Simulation summary

crystal, symmetry, functional, remark, result
LaBi3S6, "P21/m, #11", r2SCAN + SOC, "The undoped crystal's own electrons and holes change the coefficient by 10 μV/K or more up to 10¹⁸ per cm³ at 900 K, and the second set's often at heavier doping and lower temperature too. Those values hang on the gap, and on giving electrons and holes the same relaxation time. r2SCAN usually makes a gap too narrow. HSE06 gives these bands a gap of 1.32 eV", "S (undoped, τ ∝ 1/DOS, 600 K) -523 μV/K; S (undoped, τ ∝ 1/DOS, 900 K) -379 μV/K"
KInTe2, "I4/mcm, #140", HSE06 + SOC, -, "S (undoped, τ ∝ 1/DOS, 900 K) -841 μV/K"
MgSb4Te7, P-3m1, r2SCAN + SOC, "The undoped crystal's own electrons and holes change the coefficient by 10 μV/K or more up to 10¹⁸ per cm³ at 300 K, up to 10¹⁹ at 600 K and up to 10²⁰ at 900 K, and the second set's often at heavier doping and lower temperature too. Those values, of which some even have their sign reversed, hang on the gap, and on giving electrons and holes the same relaxation time. r2SCAN can close a real gap. HSE06 gives these bands a gap of 0.12 eV", "S (undoped, τ ∝ 1/DOS, 600 K) -17 μV/K"
CuGaTe2 (copper gallium telluride), "R3m, #160", r2SCAN + SOC, "The undoped crystal's own electrons and holes change the coefficient by 10 μV/K or more up to 10²⁰ per cm³ at 300 K, up to 10²¹ at 600 K and up to 10²¹ at 900 K, and the second set's often at heavier doping and lower temperature too. Those values, of which some even have their sign reversed, hang on the overlap, and on giving electrons and holes the same relaxation time. r2SCAN can close a real gap. HSE06 gives these bands no gap", "S (undoped, τ ∝ 1/DOS, 300 K) -32 μV/K; S (undoped, τ ∝ 1/DOS, 600 K) -38 μV/K; S (undoped, τ ∝ 1/DOS, 900 K) -41 μV/K"
RhAsS, Pca21, r2SCAN + SOC, "The undoped crystal's own electrons and holes change the coefficient by 10 μV/K or more up to 10¹⁸ per cm³ at 900 K, and the second set's often at heavier doping and lower temperature too. Those values hang on the gap, and on giving electrons and holes the same relaxation time. r2SCAN usually makes a gap too narrow. HSE06 gives these bands a gap of 1.83 eV", "S (undoped, τ ∝ 1/DOS, 900 K) 73 μV/K"
Ta4Co5As5, "I-4, #82", r2SCAN + SOC, "The undoped crystal's own electrons and holes change the coefficient by 10 μV/K or more up to 10¹⁹ per cm³ at 900 K, and the second set's often at heavier doping and lower temperature too. Those values, of which some even have their sign reversed, hang on the gap, and on giving electrons and holes the same relaxation time. r2SCAN usually makes a gap too narrow. HSE06 gives these bands a gap of 1.81 eV; The holes are so heavy that they may hop rather than move in bands, which the calculation assumes", "S (undoped, τ ∝ 1/DOS, 900 K) -777 μV/K"
BiInWO6, P-31c, r2SCAN + SOC, -, "S (undoped, τ ∝ 1/DOS, 900 K) 627 μV/K"
CdGeN2 (cadmium germanium nitride), "I-42d, #122", r2SCAN + SOC, "The undoped crystal's own electrons and holes change the coefficient by 10 μV/K or more up to 10¹⁸ per cm³ at 900 K, and the second set's often at heavier doping and lower temperature too. Those values hang on the gap, and on giving electrons and holes the same relaxation time. r2SCAN usually makes a gap too narrow. HSE06 gives these bands a gap of 2.03 eV", "S (undoped, τ ∝ 1/DOS, 900 K) -608 μV/K"